Computed values

* BiAsSe₃ [R3m, #160]: HSE06 computed layer band gap 1.24 eV
* TlHg₂PuBr₈ [P1̄, #2]: r²SCAN+rVV10 computed layer band gap 1.11 eV, computed layer least direct gap within one spin 1.11 eV, computed layer band gap with spin-orbit coupling 0.94 eV
* WP₄O₁₃ [P1̄, #2]: HSE06 computed layer band gap 3.50 eV
* C₆H₄CdN₄S₂ [P2₁/m, #11]: HSE06 computed layer band gap 3.49 eV
* CdMn₂Br₆ [P3̄1m, #162]: HSE06 computed layer band gap 4.26 eV